{"compound": "Cu2HgSiTe2S2", "space_group": "C2, #5", "method": "r2SCAN meta-GGA", "remark": "signs depend on the cell's orientation", "piezoelectric constant e34 [C/m2]": -0.11, "piezoelectric constant e36 [C/m2]": -0.31}